Computed values

Calculations on mobile holes (h⁺) in BaGaTaO5 (space group C2/c) with HSE06 + spin-orbit coupling yield a Seebeck coefficient at 600 K (doping 1e+18 per cm³) of 779 μV/K, a Seebeck coefficient at 600 K (doping 1e+19 per cm³) of 581 μV/K, a Seebeck coefficient at 600 K (doping 1e+20 per cm³) of 383 μV/K and a Seebeck coefficient at 600 K (doping 1e+21 per cm³) of 189 μV/K.
With r²SCAN+rVV10, we obtain for Tl2Au2PuSe4 (space group C2/m) a mean Bader charge (Tl) of 0.57 e, a mean Bader charge (Au) of -0.08 e, a mean Bader charge (Pu) of 1.75 e and a mean Bader charge (Se) of -0.69 e.
With r²SCAN+rVV10, we obtain for ZrGeTe3Se (space group Cmc21) an electron mass (along a) of 0.32 m_e, an electron mass (along b) of 0.61 m_e and an electron mass (along c) of 0.64 m_e.
Calculations on Pd14InTe (space group P4/mmm) with DFT-r2SCAN yield a colour CIELAB (L*) of 83, a colour CIELAB (a*) of 2, a colour CIELAB (b*) of 2 and a colour CIELAB (C*) of 3.
With DFT-r2SCAN, we obtain for TaNbGaC (space group P-3m1) a field gradient Vzz (Ta) of 8.11 ×10²¹ V/m², a field gradient's asymmetry (Ta) of 0.00, a quadrupole coupling size (Ta) of 622 MHz, a highest NQR line (Ta) of 133 MHz, a field gradient Vzz (Nb) of 3.65 ×10²¹ V/m² and a field gradient's asymmetry (Nb) of 0.00.
With r²SCAN+rVV10, we obtain for Bi2PtO6 (space group P321) an energy of formation of -1.03 eV per atom.
With r²SCAN+rVV10, we obtain for amorphous Si93Ba7 oxynitride with 77% N (remark: a learned potential made the glass) a harmonic heat capacity (100 K) of 0.173 J/(g K), a harmonic heat capacity (150 K) of 0.302 J/(g K), a harmonic heat capacity (200 K) of 0.420 J/(g K), a harmonic heat capacity (250 K) of 0.523 J/(g K), a harmonic heat capacity (300 K) of 0.610 J/(g K) and a harmonic heat capacity (400 K) of 0.742 J/(g K).
Calculations on KAgBeF5 (space group C2/c) with DFT-r2SCAN yield a mean electron mass of 3.30 electron masses.
Calculations on a fluorine dopant on a sulfur site in ordered Hg0.5Cd0.5S (space group Pna2_1) (Wyck. 4a, frac. coords. 0.08 0.62 0.63, most defect-favoring growth limit) with r²SCAN+rVV10 with HSE06 band edges (remark: further charges may be stable) yield a formation energy with Fermi level at valence band top (charge +1) of -0.14 eV and a formation energy with Fermi level at valence band top (charge -1) of 2.40 eV.
With DFT-r2SCAN, we obtain for Ca2YBiO6 (space group R3) a bulk modulus of 128 GPa.
Calculations on NiReF6 (space group R-3) with r²SCAN+U yield a hole mass (in the ab plane) of 30 m_e and a hole mass (along c) of 17 m_e.
With DFT-r2SCAN, we obtain for Ag3Ga (space group Pm-3m) a density of 9.634 g/cm³, a mean distance to the nearest neighbour of 2.883 Å, a lattice constant a of 4.077 Å and a mean distance from the Ga site to its 12 nearest neighbours of 2.883 Å.